Computed values

Q: What does r2SCAN with HSE06 band edges give for interstitial N in zinc-blende GaAs [F-43m] (in the growth that favours it most)?
A: The formation energy with Fermi level at valence band top (charge +1) is 3.88 eV, the formation energy with Fermi level at valence band top (charge 0) is 4.07 eV, the formation energy with Fermi level at valence band top (charge -1) is 4.76 eV, the formation energy with Fermi level at valence band top (charge -2) is 7.06 eV and the formation energy with Fermi level at valence band top (charge -3) is 8.17 eV.

Q: What does DFT (r2SCAN) give for BaBi<sub>6</sub>O<sub>4</sub>(PO<sub>4</sub>)<sub>4</sub> [P-1]?
A: The isochoric specific heat at 298 K is 0.306 J/(g K).